Simulation summary

With r²SCAN+rVV10, we obtain for PtTa₂Se₇ [No. 12] an average Bader charge of Pt of -0.08 e, an average Bader charge of Ta of 1.86 e and an average Bader charge of Se of -0.52 e.

Calculations on Al₄CrLa [No. 51] with DFT (r2SCAN) yield an average Bader charge of La of 1.20 e, an average Bader charge of Cr of -1.62 e and an average Bader charge of Al of 0.10 e.